According to BLYP, tetragonal HfTi3 (P4/mmm) has a unit-cell volume of 76.77 Å³ and a number of atoms in the cell of 4.
At the DFT-r2SCAN level, orthorhombic Tl2BeCl4 (Pnma) shows a unit-cell volume of 744.8 Å³, a number of formula units Z of 4 and a volume per atom of 26.60 Å³.
At the DFT-r2SCAN level, Bi7GeRu16O48 (P-31m) shows a unit-cell volume of 884.9 Å³ and a number of atoms in the cell of 72.
According to BLYP, La2PtZn (P4/mmm) has a unit-cell volume (4 atoms) of 107.7 Å³.
At the DFT-PBEsol level, rhombohedral Ta6Fe7 (R-3m) shows a unit-cell volume (hexagonal axes) of 527.1 Å³ and a number of atoms in the cell of 39.
At the DFT-r2SCAN level, tetragonal NaSrAs (P4/nmm) shows a unit-cell volume (Z = 2) of 164.1 Å³.
According to DFT-PBEsol, Zn4Te2SeS (P-42m) has a unit-cell volume of 193.8 Å³ and a number of formula units Z of 1.
At the DFT-HSE06 level, monoclinic MgCdTe2 (Cm) shows a unit-cell volume (16 atoms) of 552.5 Å³.
According to DFT-r2SCAN, cubic Ra3SiO5 (P-43m) has a unit-cell volume (Z = 1) of 178.5 Å³ and a volume per atom of 19.83 Å³.
At the DFT-r2SCAN level, tetragonal RhPu2N2 (I4/mmm) shows a unit-cell volume of 151.4 Å³ and a number of atoms in the cell of 10.
According to DFT-PBEsol, LiPtGa2 (Fm-3m) has a unit-cell volume of 225.6 Å³ and a number of formula units Z of 4.
According to PET-OMAD-S (machine-learned potential), triclinic BiTeS (P1) has a unit-cell volume of 184.2 Å³ and a number of formula units Z of 2.